Crystal	Space group	Functional	Remark	Result
PtPbBi	F-43m	r2SCAN+rVV10	-	unit cell volume 307.3 Å³; number of formula units Z 4
B5N3PAs	Imm2	r2SCAN+SOC	-	unit-cell volume 166.5 Å³; number of atoms in the cell 20
La2Lu2SiGeO	Cmmm	r²SCAN	-	unit cell volume (28 atoms) 649.9 Å³
MgCuSn2Sb4	I-4	r²SCAN	-	unit-cell volume 1539 Å³; number of formula units Z 6; volume per atom 32.05 Å³
FePSe	P2_1/c	r²SCAN	-	unit cell volume 174.5 Å³; number of formula units Z 4
BaSb3	P21/c	DFT-LDA	-	unit-cell volume 538.7 Å³; number of atoms in the cell 16
barium iron tantalate	P4/mmm	r²SCAN	not the ground state	volume of the conventional unit cell (Z = 1) 134.8 Å³
NbNi2Cu	Pmmn	r²SCAN	-	volume of the conventional unit cell (Z = 2) 99.14 Å³; volume per atom 12.39 Å³
RhPt	P4/nmm	HSE12	-	cell volume V 57.06 Å³; number of atoms in the cell 4
Cs2NaAlH6	Fm-3m	GGA-PBE	-	volume of the unit cell 651.3 Å³; number of formula units Z 4; volume per atom 16.28 Å³
NiIn2	I4/mcm	PET-OMat-S (machine-learned potential)	-	unit cell volume (Z = 4) 228.5 Å³
carbon dioxide-III	-	rVV10	doubtful: two programs disagree under rVV10	volume of the conventional unit cell 164.1 Å³; number of atoms in the cell 12; volume per atom 13.68 Å³